Computed values

LDA run on cubic Ir2Si [Fm-3m, No. 225] finished: lowest optical phonon at the zone centre (negative if imaginary) = 162.8 cm⁻¹
r2SCAN+U run on tetragonal SrAm2Ti2O7 [I4/mmm, No. 139] finished: field gradient Vzz (Sr) = 1.68 ×10²¹ V/m², field gradient's asymmetry (Sr) = 0.01, quadrupole coupling size (Sr) = 12.4 MHz, highest NQR line (Sr) = 2.06 MHz, field gradient Vzz (Ti) = 0.53 ×10²¹ V/m², field gradient's asymmetry (Ti) = 0.13
r2SCAN+U run on orthorhombic CaCuPtO4 [Imma, No. 74] finished: net magnetic moment = 0.00 μB per atom
HSE06 run on cubic Tl5FeCl8 [F-43m, No. 216] finished: sizes of the largest moments within atomic spheres (Fe) = 3.92 μB, sizes of the largest moments within atomic spheres (Cl) = 0.14 μB
r2SCAN+U run on CsVF4 [P2/c] finished: isochoric specific heat at 298 K = 0.494 J/(g K)
r2SCAN+U run on AcZnPuO6 [P312] finished: field gradient Vzz (Zn) = 1.01 ×10²¹ V/m², field gradient's asymmetry (Zn) = 0.00, quadrupole coupling size (Zn) = 2.98 MHz, highest NQR line (Zn) = 0.895 MHz, field gradient Vzz (Ac) = -25.5 ×10²¹ V/m², field gradient's asymmetry (Ac) = 0.00
r2SCAN run on Dy3TaO7 [C2221], at 300 K finished: cubic forces at classical thermal displacements percent of harmonic = 14, four phonon percent of heat carrying phonons scattering = 22, tunnelling percent of conductivity = 24
HSE06 run on triclinic CsAgCo2Cl8 [P1, No. 1] finished: calculated least direct gap = 1.71 eV
r2SCAN with HSE06 band edges run on cubic boron arsenide, substitutional Se impurity at the As site, in the growth that favours it most (remark: further charges may be stable) finished: formation energy with Fermi level at valence band top (charge +1) = 0.71 eV
PBEsol run on orthorhombic Ca2La3YO8 [Amm2, No. 38] finished: formation energy = -3.03 eV per atom
rev-vdW-DF2 run on orthorhombic Pb3ZnSeTe3 [Amm2, No. 38] finished: volume = 33.7 Å³ per atom
r2SCAN+rVV10 with HSE06 band edges run on I4/mmm TaNi2(001) on F-43m CdSe(100) (remark: this method failed a lab check: a barrier's change between two metals on one substrate) finished: electron barrier = 0.56 eV, hole barrier = 0.83 eV
PBEsol run on tetragonal Cu2AlBSe4 [I-4, No. 82] finished: calculated band gap = 1.39 eV
r2SCAN+U run on tetragonal CrSnIrO6 [P4_2nm, No. 102], at 600 K finished: cubic forces at classical thermal displacements percent of harmonic = 19, four phonon percent of heat carrying phonons scattering = 4, tunnelling percent of conductivity = 3
r2SCAN run on orthorhombic NiCu(001) surface [Pmmn, No. 59], Cu termination above Ni finished: work function = 4.45 eV
r2SCAN run on Ta2VSi2 [P4/mbm] finished: magnetisation = 0.13 T, spin polarisation at Fermi level = 29 %